Mn₆Al₂BC in R3̄m, No. 166 was studied in r2SCAN meta-GGA, where its unit cell volume (hexagonal axes, Z = 6) equals 763.7 Å³. Within HISS+SOC, PbCd₂Te₃ in Cc, No. 9 is found to have a unit cell volume of 909.3 Å³ and a number of atoms in the cell of 24. NaSi3BO8 in P-1 was studied in r2SCAN meta-GGA, where its unit cell volume (Z = 2) equals 293.5 Å³. Within r2SCAN meta-GGA, LuAlSi in Cmcm, No. 63 is found to have a unit cell volume (Z = 4) of 220.8 Å³. Within r²SCAN+rVV10, YNiB₂ in Amm2, No. 38 is found to have a unit cell volume (8 atoms) of 108.3 Å³ and a volume per atom of 13.53 Å³. Ir₂Cu in P2/m, No. 10 was studied in DFT (PBEsol), where its unit cell volume (Z = 2) equals 80.38 Å³. BaN2 in C2/c was studied in DFT (PBEsol), where its unit cell volume (12 atoms) equals 213.0 Å³. Within r2SCAN meta-GGA, U₂SbN₂ in P3̄m1, No. 164 is found to have a unit cell volume of 96.06 Å³ and a number of atoms in the cell of 5. Cs₇K₂Ag₃As₂I₆ in R3̄m, No. 166 was studied in r²SCAN+rVV10, where its unit cell volume (hexagonal axes) equals 2374 Å³ and its number of atoms in the cell equals 60. Within DFT (PBEsol), Ca₂Au₂Cu₃ in C2/m, No. 12 is found to have a unit cell volume (14 atoms) of 258.7 Å³. AgCu₂PSe₄ in I4̄2m, No. 121 was studied in vdW-DF3-opt1, where its unit cell volume equals 344.0 Å³ and its number of atoms in the cell equals 16. Within MACE-MPA-0 (machine-learned potential), bismuth antimonide in R3m, No. 160 (remark: doubtful: it relaxed to a cell whose proportions differ from the given one's by over 8%) is found to have a unit cell volume (hexagonal axes) of 208.5 Å³ and a number of atoms in the cell of 6. CeMn₂B₆ in Immm, No. 71 was studied in r2SCAN meta-GGA, where its unit cell volume equals 166.1 Å³, its number of formula units Z equals 2 and its volume per atom equals 9.230 Å³. Ca₄GeS₅ in I4, No. 79 was studied in r2SCAN meta-GGA, where its unit cell volume (20 atoms) equals 456.6 Å³. Within rev-vdW-DF2, TiMo₂WTe₈ in Pmm2, No. 25 is found to have a unit cell volume (Z = 1) of 306.9 Å³. Y₂CuAl in Fm3̄m, No. 225 was studied in r2SCAN meta-GGA, where its unit cell volume (Z = 4) equals 362.7 Å³. Ca₂NiRhH₆ in Fm3̄m, No. 225 was studied in r2SCAN meta-GGA, where its unit cell volume equals 364.0 Å³ and its number of formula units Z equals 4. Mg₂HgF₆ in P4₂/mnm, No. 136 was studied in r²SCAN+rVV10, where its unit cell volume equals 224.1 Å³ and its number of formula units Z equals 2. Within MACE-MPA-0+D3(BJ) (machine-learned potential), strontium selenite in Pnma, No. 62 is found to have a unit cell volume (Z = 4) of 311.2 Å³. Sc(OH)₂Br in P2₁/m, No. 11 was studied in r²SCAN+rVV10, where its unit cell volume (Z = 2) equals 163.9 Å³. Ca2ZnO3 in P-6m2 was studied in DFT (PBEsol), where its unit cell volume equals 175.5 Å³ and its number of formula units Z equals 2. ZnHfN₂ in Fdd2, No. 43 was studied in DFT (PBEsol) (remark: doubtful: it relaxed to a cell whose proportions differ from the given one's by over 8%), where its unit cell volume (32 atoms) equals 424.3 Å³. Within SevenNet-0 (machine-learned potential), Cu2Sb-type manganese aluminum germanide is found to have a unit cell volume (Z = 2) of 90.36 Å³. LaHfN₂ in R3̄m, No. 166 was studied in r2SCAN meta-GGA, where its unit cell volume (hexagonal axes, 12 atoms) equals 171.7 Å³ and its volume per atom equals 14.31 Å³.